First-principles data

BaCu2SnS4 [No. 152] by r²SCAN -> net moment 0.00 μB/formula unit
Ru5Ir4 [No. 139] by r²SCAN -> total magnetic moment 0.00 μB per formula unit